Calculated properties

When NiGe (space group P6/mmm) is calculated with PBEsol, the conventional cell volume is 82.68 Å³ and the number of formula units Z is 3.
When CoCu₅Al (space group I4mm) is calculated with PBEsol, the volume of the unit cell (Z = 2) is 163.0 Å³ and the volume per atom is 11.64 Å³.
When Cu₈GaSi₂ (space group Immm) is calculated with HSE06, the cell volume is 278.7 Å³, the number of atoms in the cell is 22 and the volume per atom is 12.67 Å³.
We ran r2SCAN on Hf₃TaPbBi₃ (space group R3) and found that its cell volume (hexagonal axes, Z = 3) is 555.6 Å³.
When PbAl₄Sb₄S (space group R3m) is calculated with r²SCAN+rVV10, the unit cell volume (hexagonal axes) is 907.7 Å³, the number of atoms in the cell is 30 and the volume per atom is 30.26 Å³.
When CaMg₂NP (space group P4/mmm) is calculated with rVV10, the cell volume V is 84.47 Å³ and the number of atoms in the cell is 5.
We ran GFN1-xTB (tight binding) on Sn₃Ge₅ (space group Pm) and found that its volume of the conventional unit cell is 434.6 Å³ and its number of formula units Z is 2.
When MgZr2 (space group C2/m) is calculated with r2SCAN, the unit cell volume is 274.6 Å³, the number of formula units Z is 4 and the volume per atom is 22.88 Å³.
We ran MS1 on scheelite-type ErVO₄ and found that its cell volume is 282.8 Å³, its number of atoms in the cell is 24 and its volume per atom is 11.78 Å³.
When Ti₂RuZn (space group P4/mmm) is calculated with rMS-RPBEl, the volume of the unit cell (Z = 1) is 59.89 Å³.
We ran r2SCAN on K₅SrCaP₃ (space group I4̄m2) and found that its volume of the conventional unit cell is 648.8 Å³, its number of atoms in the cell is 20 and its volume per atom is 32.44 Å³.
We ran PET-OMat-S (machine-learned potential) on Hf3Ni2Si3 (space group Cmcm) and found that its unit cell volume is 488.3 Å³ and its number of atoms in the cell is 32.
We ran OFR2 on MgTiZnPt (space group F4̄3m) and found that its unit cell volume is 244.6 Å³ and its number of formula units Z is 4.
We ran PET-OMat-S (machine-learned potential) on Ga5PSb4 (space group P4/mmm) and found that its unit cell volume (10 atoms) is 223.2 Å³.
We ran PET-OMat-S (machine-learned potential) on SrScPt₂Ga₄ (space group Amm2) and found that its unit cell volume (Z = 2) is 306.1 Å³.
When MnFe7(AsO4)8 (space group Pm) is calculated with r²SCAN+U, the unit cell volume (Z = 1) is 596.6 Å³.
We ran r²SCAN+rVV10 on Ga₂NP (space group P3̄m1) and found that its unit cell volume is 51.61 Å³ and its number of formula units Z is 1.
When In₄Ga₂Al₂Sb₃As₅ (space group Amm2) is calculated with PBE+D3(BJ), the unit-cell volume (32 atoms) is 904.6 Å³.
We ran SevenNet-0 (machine-learned potential) on Zr₂NSe (space group R3̄m) and found that its unit cell volume (hexagonal axes) is 195.5 Å³ and its number of atoms in the cell is 12.
We ran PET-OMat-S (machine-learned potential) on NaCl-type RbBr and found that its cell volume V is 346.2 Å³, its number of formula units Z is 4 and its volume per atom is 43.27 Å³.
We ran PBEsol on AlGa3Te6 (space group P1) and found that its volume of the conventional unit cell is 308.1 Å³, its number of formula units Z is 1 and its volume per atom is 30.81 Å³.
We ran PBEsol on Mg3SbAs5 (space group Cc) and found that its cell volume is 807.0 Å³, its number of atoms in the cell is 36 and its volume per atom is 22.42 Å³.
When Ca₂AuAs (space group Fm3̄m) is calculated with LDA, the unit cell volume is 351.5 Å³ and the number of formula units Z is 4.
We ran PET-OMat-S (machine-learned potential) on Pd₈Zn₂Sb (space group C2/m) and found that its unit cell volume is 342.6 Å³ and its number of atoms in the cell is 22.